tetragonal Fe2LaPSi (No. 107) was studied in r2SCAN, where its largest local spin moment inside an integration sphere equals 2.27 μB and its min E(other magnetic orders) − min E(altermagnetic orders) equals -90 meV per magnetic atom.
Within r²SCAN+rVV10, Na2PaTe3 (C2/m) is found to have a largest local spin moment inside an integration sphere of 1.07 μB.
Within r2SCAN, tetragonal Fe2GaV (No. 123) is found to have a largest local spin moment inside an integration sphere of 2.23 μB and a min E(other magnetic orders) − min E(altermagnetic orders) of -90 meV per magnetic atom.
monoclinic Ag2CoF6Zn (No. 14) was studied in r²SCAN+U, where its largest local spin moment inside an integration sphere equals 2.65 μB and its min E(other magnetic orders) − min E(altermagnetic orders) equals -0.2 meV per magnetic atom.
monoclinic Na2Co(H2P2O7)2·4H2O (No. 11) was studied in r²SCAN+U+rVV10, where its largest local spin moment inside an integration sphere equals 2.65 μB.